{"formula": "SnSbSe4", "sg": "C2/m", "xc": "r²SCAN+rVV10", "R(450 nm) [%]": 34, "R(550 nm) [%]": 31, "R(633 nm) [%]": 29, "R(650 nm) [%]": 29}
{"formula": "Ca-Mg-Ir compound Ca3Mg7Ir4", "sg": "C2/m", "xc": "r2SCAN meta-GGA", "R(450 nm) [%]": 56, "R(550 nm) [%]": 58, "R(633 nm) [%]": 58, "R(650 nm) [%]": 59}
{"formula": "Ca-Zn-In-Ga compound Ca2Zn3InGa4", "sg": "P-4m2", "xc": "r2SCAN meta-GGA", "R(450 nm) [%]": 58, "R(550 nm) [%]": 54, "R(633 nm) [%]": 58, "R(650 nm) [%]": 59}
{"formula": "manganese nickel antimonide (MnNi5Sb)", "sg": "P4/mmm", "xc": "r2SCAN meta-GGA", "R(450 nm) [%]": 57, "R(550 nm) [%]": 66, "R(633 nm) [%]": 67, "R(650 nm) [%]": 67}
{"formula": "yttrium silicide (Y3Si4)", "sg": "Cmcm", "xc": "r2SCAN meta-GGA", "R(450 nm) [%]": 51, "R(550 nm) [%]": 50, "R(633 nm) [%]": 55, "R(650 nm) [%]": 56}
{"formula": "barium rhodium bismuth arsenide (BaRhBiAs)", "sg": "P4/nmm", "xc": "r²SCAN+rVV10", "R(450 nm) [%]": 39, "R(550 nm) [%]": 43, "R(633 nm) [%]": 55, "R(650 nm) [%]": 56}
{"formula": "yttrium manganese zinc carbide (Y2MnZnC)", "sg": "P4/mmm", "xc": "r2SCAN meta-GGA", "R(450 nm) [%]": 47, "R(550 nm) [%]": 49, "R(633 nm) [%]": 48, "R(650 nm) [%]": 47}
{"formula": "La3RhAl3Si2", "sg": "P-62m", "xc": "r2SCAN meta-GGA", "R(450 nm) [%]": 51, "R(550 nm) [%]": 54, "R(633 nm) [%]": 53, "R(650 nm) [%]": 53}
{"formula": "Ti-Rh-Pt compound Ti4Rh4Pt5", "sg": "I4/m", "xc": "r2SCAN meta-GGA", "R(450 nm) [%]": 63, "R(550 nm) [%]": 59, "R(633 nm) [%]": 59, "R(650 nm) [%]": 59}
{"formula": "Mg-Zr-Au compound Mg5ZrAu6", "sg": "Immm", "xc": "r2SCAN meta-GGA", "R(450 nm) [%]": 68, "R(550 nm) [%]": 74, "R(633 nm) [%]": 75, "R(650 nm) [%]": 75}
{"formula": "Ta-Nb-Ga compound TaNb2Ga2", "sg": "P4/mbm", "xc": "r2SCAN meta-GGA", "R(450 nm) [%]": 46, "R(550 nm) [%]": 48, "R(633 nm) [%]": 50, "R(650 nm) [%]": 51}
{"formula": "strontium platinum silicide (Sr2PtSi3)", "sg": "Fmmm", "xc": "r2SCAN meta-GGA", "R(450 nm) [%]": 35, "R(550 nm) [%]": 36, "R(633 nm) [%]": 37, "R(650 nm) [%]": 37}
{"formula": "Sr2Ag3In", "sg": "Cm", "xc": "r2SCAN meta-GGA", "R(450 nm) [%]": 59, "R(550 nm) [%]": 66, "R(633 nm) [%]": 62, "R(650 nm) [%]": 62}
{"formula": "BaRh2InGa", "sg": "P4/nmm", "xc": "r2SCAN meta-GGA", "R(450 nm) [%]": 55, "R(550 nm) [%]": 54, "R(633 nm) [%]": 58, "R(650 nm) [%]": 59}
{"formula": "Sc-Zr-Ni-Sn compound ScZrNi2Sn2", "sg": "R3m", "xc": "r2SCAN meta-GGA", "R(450 nm) [%]": 46, "R(550 nm) [%]": 41, "R(633 nm) [%]": 44, "R(650 nm) [%]": 45}
{"formula": "Zr3Al5", "sg": "I4/mmm", "xc": "r2SCAN meta-GGA", "R(450 nm) [%]": 53, "R(550 nm) [%]": 56, "R(633 nm) [%]": 58, "R(650 nm) [%]": 57}
{"formula": "Sr2SbO2Se2", "sg": "C2/m", "xc": "r2SCAN meta-GGA", "R(450 nm) [%]": 24, "R(550 nm) [%]": 26, "R(633 nm) [%]": 24, "R(650 nm) [%]": 24}
{"formula": "scandium zinc aluminum silicide (Sc3ZnAl3Si2)", "sg": "P-62m", "xc": "r2SCAN meta-GGA", "R(450 nm) [%]": 52, "R(550 nm) [%]": 59, "R(633 nm) [%]": 52, "R(650 nm) [%]": 53}
{"formula": "strontium platinum gallium antimonide (Sr2Pt4Ga3Sb)", "sg": "P-4m2", "xc": "r2SCAN meta-GGA", "R(450 nm) [%]": 53, "R(550 nm) [%]": 65, "R(633 nm) [%]": 67, "R(650 nm) [%]": 67}
{"formula": "Pd6Sb2As", "sg": "P-62m", "xc": "r2SCAN meta-GGA", "R(450 nm) [%]": 44, "R(550 nm) [%]": 56, "R(633 nm) [%]": 59, "R(650 nm) [%]": 59}
{"formula": "Tl2Ra3O5Cl2", "sg": "I4/mmm", "xc": "r2SCAN meta-GGA", "R(450 nm) [%]": 15, "R(550 nm) [%]": 14, "R(633 nm) [%]": 13, "R(650 nm) [%]": 13}
{"formula": "Pt-Au compound Pt3Au7", "sg": "C2/m", "xc": "r2SCAN meta-GGA", "R(450 nm) [%]": 55, "R(550 nm) [%]": 59, "R(633 nm) [%]": 63, "R(650 nm) [%]": 64}
{"formula": "lanthanum rhodium zinc arsenide (La2Rh3ZnAs4)", "sg": "P-4m2", "xc": "r2SCAN meta-GGA", "R(450 nm) [%]": 41, "R(550 nm) [%]": 43, "R(633 nm) [%]": 41, "R(650 nm) [%]": 42}
{"formula": "Sc2FeGeC", "sg": "P4/mmm", "xc": "r2SCAN meta-GGA", "R(450 nm) [%]": 45, "R(550 nm) [%]": 44, "R(633 nm) [%]": 45, "R(650 nm) [%]": 46}